Simulation summary

When tetragonal W4Re8Al8Si15Bi4Sb [I4/mmm] is calculated with r2SCAN, the unit cell volume (Z = 4) is 2544 Å³.

We ran r2SCAN on orthorhombic TaNiOs2 intermetallic [Ama2] and found that its cell volume V is 225.6 Å³ and its number of formula units Z is 4.

We ran r2SCAN on hexagonal calcium nickel silicide (CaNi2Si) [P63/mmc] and found that its unit-cell volume is 133.6 Å³, its number of formula units Z is 2 and its volume per atom is 16.70 Å³.

When trigonal Pb3S2Se [P-3m1] is calculated with PET-OMat-S (machine-learned potential), the unit-cell volume is 168.1 Å³, the number of atoms in the cell is 6 and the volume per atom is 28.02 Å³.